{"compound": "Mg4SeTe3", "space_group": "Pm", "method": "PET-OMat-S (machine-learned potential)", "conventional cell volume [Å³]": 259.9, "number of atoms in the cell": 8}
{"compound": "NiAs-type PtSn", "method": "r2SCAN", "volume of the conventional unit cell (4 atoms) [Å³]": 81.38}
{"compound": "SiI4", "space_group": "Pa-3", "method": "MS2", "volume of the unit cell [Å³]": 1958, "number of formula units Z": 8}
{"compound": "Y4NiCu3", "space_group": "P4/mmm", "method": "PBEsol", "volume of the unit cell [Å³]": 157.4, "number of atoms in the cell": 8, "volume per atom [Å³]": 19.68}
{"compound": "Pt2Ge3Si", "space_group": "Aem2", "method": "r2SCAN", "volume of the conventional unit cell [Å³]": 409.0, "number of formula units Z": 4, "volume per atom [Å³]": 17.04}
{"compound": "CrNb4V2SiO20", "space_group": "Pm", "method": "r²SCAN+rVV10", "unit cell volume [Å³]": 446.6, "number of atoms in the cell": 28}
{"compound": "YSc2InP4", "space_group": "I4/mmm", "method": "PBEsol", "conventional cell volume [Å³]": 319.2, "number of formula units Z": 2}
{"compound": "GdTl2", "space_group": "Cmmm", "method": "r2SCAN", "unit cell volume (12 atoms) [Å³]": 326.2, "volume per atom [Å³]": 27.18}
{"compound": "TiZr3S6Se2", "space_group": "R-3m", "method": "r²SCANh", "unit cell volume (hexagonal axes) [Å³]": 843.8, "number of formula units Z": 3}
{"compound": "IBr2Cl5", "space_group": "P1", "method": "rVV10", "volume of the unit cell [Å³]": 243.4, "number of atoms in the cell": 8}
{"compound": "Li3Nd2LuSe4S2", "space_group": "P-3m1", "method": "r2SCAN", "unit-cell volume [Å³]": 277.3, "number of atoms in the cell": 12}
{"compound": "CaZrCu2", "space_group": "P4/mmm", "method": "PBEsol", "volume of the conventional unit cell (4 atoms) [Å³]": 76.09, "volume per atom [Å³]": 19.02}
{"compound": "BiSbCr2O6", "space_group": "R3", "method": "PET-OMat-S (machine-learned potential)", "conventional cell volume (hexagonal axes, Z = 3) [Å³]": 393.5}
{"compound": "K2AgVS4", "space_group": "Fddd", "method": "r2SCAN", "unit cell volume [Å³]": 1689, "number of atoms in the cell": 64}
{"compound": "Sc2ZrTiAg8", "space_group": "I4/mmm", "method": "PET-OMat-S (machine-learned potential)", "conventional cell volume [Å³]": 446.6, "number of atoms in the cell": 24, "volume per atom [Å³]": 18.61}
{"compound": "MnCo3Ni4Al8", "space_group": "I4/mmm", "method": "rVV10", "conventional cell volume [Å³]": 384.7, "number of formula units Z": 2}